Calculated properties

SiGe3C4 (Cm) by DFT-PBEsol -> unit cell volume 367.4 Å³, number of atoms in the cell 32
trigonal hafnium monocarbide (HfC) (P3m1) by DFT-PBE -> volume of the conventional unit cell (6 atoms) 98.25 Å³, volume per atom 16.38 Å³
ScHfAu2 (Fm-3m) by revTPSS -> unit cell volume 303.7 Å³, number of formula units Z 4
LiTl2GaF6 (Fm-3m) by DFT-r2SCAN -> volume of the unit cell 552.8 Å³, number of atoms in the cell 40